Simulation summary

When monoclinic Au2VBr6 in C2/c, monoclinic is calculated with r2SCAN+U+rVV10, the magnetisation is 0.048 T and the spin polarisation at Fermi level is 59 %.